Within r²SCAN+U, the sodium cobalt fluoride NaCo2F6 [C2, No. 5] (remark: the magnetic order is undecided) is found to have a largest atomic magnetic moment of 3.14 Bohr magnetons, a spontaneous magnetization of 0.00 T and an energy change from FM to the most stable non-FM ordering of -20 meV per magnetic atom.